Computed values

With r²SCAN+D3(BJ)-ATM, we obtain for YScGa₂N₄ (space group P4mm) a conventional cell volume (8 atoms) of 91.61 Å³ and a volume per atom of 11.45 Å³.
Calculations on AgAuHg2S2 (space group P-1) with r2SCAN meta-GGA yield a conventional cell volume of 146.1 Å³ and a number of atoms in the cell of 6.
Calculations on PtRhSe₂Cl₂ (space group P2₁/m) with rev-vdW-DF2 yield a conventional cell volume of 259.6 Å³ and a number of formula units Z of 2.
Calculations on KIr2O4 (space group Pmmn) with r2SCAN meta-GGA yield a conventional cell volume of 418.9 Å³, a number of atoms in the cell of 28 and a volume per atom of 14.96 Å³.